{"formula": "Y2Se3", "sg": "C2/m, #12", "case": "p-type transport", "xc": "r²SCAN + SOC", "Seebeck coefficient at 900 K (doping 1e+18 per cm³) [μV/K]": 642, "Seebeck coefficient at 900 K (doping 1e+19 per cm³) [μV/K]": 444, "Seebeck coefficient at 900 K (doping 1e+20 per cm³) [μV/K]": 254, "Seebeck coefficient at 900 K (doping 1e+21 per cm³) [μV/K]": 102}